SnHfS₃ in Pnma, #62, vanadium replacing Hf
functional: r2SCAN+rVV10 with HSE06 band edges
unpaired-electron count n_unp at a net charge of 0: 1
unpaired-electron count n_unp at a net charge of -1: 2
unpaired-electron count n_unp at a net charge of -2: 3

La2Ni3GaSi4 in P-4m2
functional: DFT-r2SCAN
Ga 4s electron count per atom (filled states): 1.0
band center ε_4s − EF of occupied Ga states: -7.85 eV
Ga 4p electron count per atom (filled states): 2.3
band center ε_4p − EF of occupied Ga states: -4.58 eV
Si 3p electron count per atom (filled states): 2.9
band center ε_3p − EF of occupied Si states: -3.44 eV

MnNiRh3 in Pnma
functional: DFT-r2SCAN
maximum ρλ over the transport axes: 29.4 ×10⁻¹⁶ Ω m²

ZrPb₃F₁₀ in Cmcm, #63
functional: DFT-r2SCAN
mean Bader charge on lead atoms: 1.65 e
mean Bader charge on zirconium atoms: 2.88 e
mean Bader charge on fluorine atoms: -0.78 e

CaSr₂Rb₃Cl₉ in P3̄m1, #164
functional: r2SCAN + SOC
ΔSO: 0.062 eV
spin splitting ΔEVB: 0.00 meV
valence-band spin-splitting coefficient α: 0.00 eV Å
conduction-band spin splitting Δc: 0.00 meV
coefficient α of the linear-in-k spin splitting in the conduction band: 0.00 eV Å

C₁₂H₈MnN₆O₅ in P1̄, #2
functional: r2SCAN+rVV10
bulk elastic modulus: 33 GPa

Ba2SnSb2 in Cmc21
functional: DFT-r2SCAN
Eg (r2SCAN, no SOC): 0.26 eV

Mn₃SiO₄F₂ in Pnma, #62, T/K = 600
functional: r2SCAN+U
size of cubic forces relative to harmonic forces in per cent for classical thermal motion: 23
four-phonon share of heat-carrying phonon scattering in per cent: 15
wave-like tunneling share of κL in percent: 37

Zr2CrCoIr2Al2 in P-4m2
functional: DFT-r2SCAN
density of states at the Fermi level with spin-orbit coupling: 0.27 per eV per atom
cohesion energy calculated with SO coupling: 5.65 eV/atom

AuYBaSe₃ in Cmcm, #63, electrons in the conduction band
functional: HSE06 + SOC
Seebeck coefficient (1e+18 cm⁻³ doping, 300 K): -487 μV K⁻¹
Seebeck coefficient (1e+19 cm⁻³ doping, 300 K): -292 μV K⁻¹
Seebeck coefficient (1e+20 cm⁻³ doping, 300 K): -124 μV K⁻¹
Seebeck coefficient (1e+21 cm⁻³ doping, 300 K): -33 μV K⁻¹

LuScTi4Ni8Pd10 in P4/mmm, neutral Ti vacancy, Ti-rich
functional: DFT-r2SCAN
defect formation energy: 3.78 eV

M'-type TaLuO₄, valence-band holes
functional: r2SCAN + SOC
Seebeck coefficient (1e+18 cm⁻³ doping, 300 K): 644 μV K⁻¹
Seebeck coefficient (1e+19 cm⁻³ doping, 300 K): 447 μV K⁻¹
Seebeck coefficient (1e+20 cm⁻³ doping, 300 K): 261 μV K⁻¹
Seebeck coefficient (1e+21 cm⁻³ doping, 300 K): 127 μV K⁻¹

InCe₃Na₃S₈ in R3̄m, #166
functional: r2SCAN+rVV10
mean Na Bader volume: 9.3 Å3
mean Ce Bader volume: 19.5 Å3
mean In Bader volume: 15.6 Å3
mean S Bader volume: 33.3 Å3

Au(001) on Zr-terminated CaZrO₃(010) (orthorhombic perovskite structure)
functional: r2SCAN+rVV10
remark: this method failed a lab check: a work of adhesion's change between two substrates
W_sep: 1.01 J/m2
Wad (capped at 2γ_metal): 1.01 J/m2
wetting angle: 106 degrees

LiGeBO₄ in I4̄, #82, Mn replacing Li (Mn_Li)
functional: r2SCAN with HSE06 band edges
remark: further charges may be stable
unpaired-electron count n_unp at a net charge of +2: 4
unpaired-electron count n_unp at a net charge of +1: 5
unpaired-electron count n_unp at a net charge of -1: 5

Sc3Bi2S in C2/m
functional: SevenNet-l3i5 (machine-learned potential)
maximum zone-centre vibrational frequency of the computational cell: 358.1 1/cm

NaPrTiO4 in P4/nmm
functional: DFT-r2SCAN
static εr: 22.5

ordered W₀.₅Mo₀.₅Se₂ in P6̄m2, #187, F replacing Se (F_Se), Wyckoff position 2g (0, 0, 0.37)
functional: r2SCAN+rVV10 with HSE06 band edges
zero-phonon transition energy for electron capture by the q = +1 defect: 0.84 eV
relaxation energy for electron capture in charge state +1: 0.29 eV
mean phonon energy Eph for capture of an electron by the +1 charge state: 24 meV
Huang–Rhys factor (lower bound) for electron capture in the +1 charge state: 12.1
classical barrier for nonradiative electron capture in the +1 charge state: 0.26 eV
PL band maximum ħω_max for radiative capture of a CBM electron in charge state +1: 0.55 eV

AlLiTe₂ in I4̄2d, #122, vacant Al site (Va_Al)
functional: r2SCAN+rVV10 with HSE06 band edges
transition level ε(2-/3-) measured from the VBM: 2.26 eV
transition level ε(2-/3-) measured down from the CBM: 0.82 eV

D019 Co₃Ti (0001) in P6₃/mmc, #194, 8.2 Å thick layer
functional: MEAM (force field)
surface energy per unit area: 2.41 J/m2

FeSc₃ in Cmcm, #63
functional: DFT-r2SCAN
maximum sphere-projected spin moment: 2.04 Bohr magnetons

InGaZnO4 in P2/m, Al on Ga's site next to a vacancy of O, an ordered alloy
functional: DFT-HSE06
net spin moment at charge +2: 0 Bohr magnetons
net spin moment at charge 0: 0 Bohr magnetons

GeO in P2₁2₁2₁, #19
functional: the study of doping limits (r2SCAN, against HSE06's band edges)
n-type doping limit (E_CBM − EF): 0.25 eV

NiC₄N₆ in P4₂/mnm, #136
functional: DFT-r2SCAN
valence band effective density of states Nv at 300 K: 8.1e+19 cm^-3
splitting between the top valence band and the next same-spin band: 0.00 eV
energy separation between the spin-up and spin-down valence-band maxima: 0.46 eV